Simulation summary

formula; space group; system; method; remark; result
SnHfS3; Pnma; Ho-for-Sn substitution; r2SCAN+rVV10 with HSE06 band edges; 4f levels left out; "(+/0) charge transition level above the VBM 1.65 eV; (+/0) charge transition level below the CBM 0.02 eV"
SrBaAs2; P-62m; -; HSE06; -; computed energy band gap 0.92 eV
BaLa2In2S7; Pbam; -; vdW-DF-cx; -; volume per atom 23.9 A^3/atom
SnMg3Te4; P2/c; -; r2SCAN+rVV10; -; "EFG Vzz (Sn) 0.98 ×10²¹ V/m²; η of the EFG at Sn 0.16"
Ti4C2PSe; P-6m2; Ge-for-C substitution, sublattice concentration 1/8; HSE06; -; mean density of states in a window of roughly ±0.4 eV centred on EF 0.316 states/eV per atom
AgK2As; Cmcm; -; r2SCAN + SOC; -; intrinsic thermopower at 900 K -724 uV/K
BeZrSi; P63/mmc; -; HSE06 + SOC; -; "undoped thermopower S at 300 K with relaxation time inversely proportional to the DOS -12 uV/K; undoped thermopower S at 600 K with relaxation time inversely proportional to the DOS -25 uV/K; undoped thermopower S at 900 K with relaxation time inversely proportional to the DOS -27 uV/K"
HgMgS2; P-4m2; -; GW (G0W0 from r2SCAN); -; "computed minimum vertical gap between the valence and conduction bands 2.41 eV; Z_VBM 0.76; quasiparticle renormalization factor Z at the CBM 0.80; computed energy gap including spin-orbit interaction 2.40 eV; computed SOC-corrected minimum direct gap 2.40 eV"
τ-AlMn; P4/mmm; +1% uniaxial deformation along [100]; r2SCAN+rVV10; -; magnetic moment 1.34 μ_B/atom
stannite CdAg2GeSe4; -; H interstitial defect; HSE06; -; "(+/0) charge transition level above the VBM 0.86 eV; (+/0) charge transition level below the CBM 0.01 eV"
C54 TiSi2; -; -; PBEsol+DMFT; -; "largest long-lived d-shell local moment in the paramagnetic state 0.095 Bohr magnetons; largest instantaneous d-electron local moment 1.638 Bohr magnetons"
Na3TeF; Pm-3m; -; DD-RSH-CAM with spin-orbit coupling; -; computed energy band gap 4.19 eV
ScTaB3; Cmcm; -; r2SCAN; metallic, and in good metals electrons carry most of the heat; "Pugh's ductility index (B/G) 1.08; longitudinal wave speed cL 8.08 km/s; vt 5.20 km/s; Debye velocity 5.71 km/s; ΘD 778 K; theoretical minimum κL 2.2 W/mK"
Ga2Y4Si5; P2/m; -; r2SCAN; -; "average Bader charge of Y 1.60 e; average Bader charge of Ga -0.82 e; average Bader charge of Si -0.95 e"
NbBi3O7; C2221; (1 1 0) face, outermost layer half a layer of O, subsurface Bi, Bi, half a layer of O and O, from the bulk band edges; HSE06; -; surface ionization energy 5.53 eV
Ba3CaCo2O8; P-3m1; -; r2SCAN+U; -; formation energy -2.27 eV per atom
OsRuSrO6; P312; for T = 300 K; r2SCAN; -; "a-axis lattice thermal conductivity of a single 100 nm grain 4.7 W/mK; κL ∥ b (within one 100 nm grain) 4.7 W/mK; intragrain lattice thermal conductivity along c for a grain size of 100 nm 2.1 W/mK"
MnB2TiO6; R-3; neutral Li interstitial defect, 40-site supercell; DD-RSH-CAM; -; "computed occupied-unoccupied gap 0.000 eV; total magnetic moment per cell 21 Bohr magnetons; largest on-site spin moment 4.684 Bohr magnetons"
Al2Mg2S5; P-3m1; Al on the S site, 2d position, fractional coordinates 1/3, 2/3, 0.39, growth conditions that best promote this defect; r2SCAN+rVV10 with HSE06 band edges; further charges may be stable; "ΔEf(q = +1) with the Fermi energy at the VBM 1.19 eV; ΔEf(q = -1) with the Fermi energy at the VBM 4.82 eV; ΔEf(q = -2) with the Fermi energy at the VBM 7.38 eV; ΔEf(q = -3) with the Fermi energy at the VBM 9.71 eV"
Ti4ZrN6; Cmcm; -; r2SCAN; -; "EFG Vzz (Zr) 14.4 ×10²¹ V/m²; η of the EFG at Zr 0.84; size of the Zr NMR quadrupolar coupling CQ 61.4 MHz; highest nuclear quadrupole resonance frequency of zirconium 16.7 MHz"
AuMg2Y; Cmcm; -; r2SCAN; -; "intraband plasma frequency 4.05 eV; vF,rms 4.90 ×10⁵ m/s; interconnect figure of merit ρλ 16.3 ×10⁻¹⁶ Ω m²; ħω_p,min 3.56 eV; ħω_p (max) 4.85 eV; resistivity scaling figure of merit ρλ for the best axis 11.9 ×10⁻¹⁶ Ω m²"
Mg8IrIn2; Immm; -; r2SCAN; -; bulk modulus B 50 GPa
PbMg2S3; P-3m1; +1% biaxial strain parallel to (0001); PET-OMAD-S (machine-learned potential); -; "E_strain 1.567 meV atom⁻¹; average in-plane normal stress (+ tensile, − compressive) 1.232 GPa"
InPbNaTe3; P21/m; -; r2SCAN+rVV10; -; computed SOC-corrected minimum direct gap 0.61 eV
Ga2InRh5Y2; P4/mbm; -; r2SCAN; -; "R at λ = 450 nm 44 %; R at λ = 550 nm 56 %; R at λ = 633 nm 59 %; R at λ = 650 nm 60 %"
Mg3S4; P-3m1; -; r2SCAN; -; "shear modulus μ 33 GPa; Young's modulus of elasticity 86 GPa"
Cr4N; Cmmm; external pressure of 7.5 GPa; MACE-MPA-0 (machine-learned potential); without LO-TO splitting; highest-frequency Γ mode without LO–TO splitting 644 cm-1
Hg2TlLiBr6; C2/c; -; r2SCAN+rVV10; -; "average Bader charge of Li 0.90 e; average Bader charge of Tl 0.70 e; average Bader charge of Hg 0.73 e; average Bader charge of Br -0.51 e"
Sn(100) (I41/amd) on top of Cu3VSe4(110) (P-43m); -; -; r2SCAN+rVV10; this method failed a lab check: work of separation; separation work 0.74 J m⁻²
AuTi3; P4/mmm; constrained to the Zr3Au lattice; OFR2; -; "mean density of states in a window of roughly ±0.2 eV centred on EF 1.347 states/eV per atom; avg. Fermi velocity vF 1.678 10⁵ m/s"
Pt(311)/GaN(10-10) interface with Ge on the Ga site; -; impurity sheet density 2.02×10¹⁴ cm⁻²; HSE06; "the reference site may not be converged; a lone dopant may differ; an idealized interface; the same calculation in r2SCAN failed its lab check on Si and Ge"; ΔE_seg (GaN bulk → interface) -1.92 eV
Al7MgBa2; P-4m2; -; r2SCAN; -; ρλ product along the least favorable axis 130 ×10⁻¹⁶ Ω m²